Al$_{4}$P$_{2}$AsSb [P3m1] by r2SCAN → volume 23 Å³/atom
Ni3AgCu2In2 [R3m] by PBEsol → volume 14 Å³/atom
MgSn2Te3 [Fddd] by r2SCAN+rVV10 → volume 30 Å³/atom
CsYbI$_{3}$ [Pnma] by MACE-MPA-0 (machine-learned potential) → volume 47 Å³/atom
BaAg2AlSe4 [I222] by r2SCAN+rVV10 → volume 25 Å³/atom
Ru$_{2}$Cu$_{3}$ [R$\bar{3}$m] by PET-OMat-S (machine-learned potential) → volume 13 Å³/atom
Nb$_{3}$PtO$_{8}$ [Cm] by PBEsol → volume 14 Å³/atom
AgSc$_{2}$CSn [P4/mmm] by PBEsol → volume 17 Å³/atom
B19 NbPt by SevenNet-0 (machine-learned potential) → volume 17 Å³/atom
Ti$_{4}$Ta$_{4}$Nb$_{3}$ [C2/m] by r2SCAN → volume 18 Å³/atom
SnSi$_{2}$Ge$_{2}$ [Cm], at 1.5 GPa by PET-OMAD-S (machine-learned potential) → volume 23 Å³/atom
Bi$_{2}$S [P$\bar{3}$m1] by r2SCAN+rVV10 → volume 30 Å³/atom
HfCu2Zn10 [Fmmm] by r2SCAN → volume 14 Å³/atom
TaPtAl [Imma] by optPBE-vdW → volume 16 Å³/atom
Li$_{2}$Ba$_{2}$PuO$_{6}$ [R$\bar{3}$m] by r2SCAN → volume 15 Å³/atom
FeCu$_{2}$Al$_{4}$ [I4/mmm] by r2SCAN → volume 14 Å³/atom